Computed values

Calculations on a freestanding sheet of TiMo₃S₆Se₂ (space group Cm) (number of layers: 2) with PET-MAD-S 1.6+D3(BJ) (machine-learned potential) yield a cleaving energy of 0.46 J/m2.
With LDA, we obtain for a freestanding sheet of ordered InTe₀.₅Se₀.₅ (space group R3m) (number of layers: 2) a cleaving energy of 0.18 J/m2.